Pb$_{4}$SnS$_{3}$TeSe (Imm2) / DFT-LDA (remark: doubtful: the cell and its end members may not have kept one structure) / formation energy referenced to the Imm2 phases of Pb$_{4}$SnS$_{3}$Se$_{2}$ and Pb$_{4}$SnS$_{3}$Te$_{2}$ 1.696 meV atom⁻¹